{"formula": "FrNiPdF5", "sg": "Imma", "xc": "HSE06", "calculated least direct gap [eV]": 3.16, "calculated band gap with spin-orbit coupling [eV]": 3.12}
{"formula": "AlSb0.875As0.125/Ga0.25Al0.75Sb heterojunction (substrate: Ga0.25Al0.75Sb(001))", "xc": "HSE06 + spin-orbit coupling", "electron barrier from the first layer into the second [eV]": 0.107, "hole barrier from the first layer into the second [eV]": -0.132, "calculated first layer's gap [eV]": 1.44, "calculated second layer's gap [eV]": 1.42}
{"formula": "LiYbP4O12", "sg": "C2/c", "xc": "r²SCAN", "site moments (Yb) [μB]": 0.96}
{"formula": "Ag2CuAsS4", "sg": "I-4, No. 82", "case": "V_S, at the chemical potential limit most favorable to the defect", "xc": "r²SCAN with HSE06 band edges", "remark": "further charges may be stable", "formation energy with Fermi level in mid gap [eV]": 0.74}
{"formula": "Na2CuP2O7", "sg": "C2/c, No. 15", "xc": "r²SCAN", "energy above hull [meV/atom]": 0.0, "cohesive energy [eV/atom]": 4.90, "density [g/cm³]": 3.09}
{"formula": "AuAsSe", "sg": "Pca21", "xc": "r²SCAN+rVV10", "remark": "without LO-TO splitting", "highest zone-center phonon frequency [cm⁻¹]": 257}
{"formula": "BaSiF6", "sg": "R-3m, No. 166", "case": "O_F, at the chemical potential limit most favorable to the defect", "xc": "r²SCAN with HSE06 band edges", "formation energy with Fermi level at valence band top (charge 0) [eV]": 1.89, "formation energy with Fermi level at valence band top (charge -1) [eV]": 6.30}
{"formula": "ZrNBr(0001) slab", "sg": "R-3m, No. 166", "case": "Br termination above Zr", "xc": "r²SCAN+rVV10", "surface energy [J/m²]": 0.14}
{"formula": "LaCoSb", "sg": "I41md, No. 109", "xc": "GGA-PBEsol", "bulk modulus [GPa]": 95}
{"formula": "ScAuAl", "sg": "Pnma", "xc": "r²SCAN", "resistivity times mean free path along worst axis [×10⁻¹⁶ Ω m²]": 23.0}
{"formula": "ordered HgSn0.5Ge0.5As2", "sg": "I-4, No. 82", "xc": "r²SCAN+rVV10", "wavelength (dip in reflectance) [nm]": 540, "reflectance (dip in reflectance) [%]": 37}
{"formula": "RbIn(SeO4)2", "sg": "R-3, No. 148", "case": "at 300 kelvin", "xc": "r²SCAN", "median speed (heat carriers along the worst direction) [km/s]": 1.1}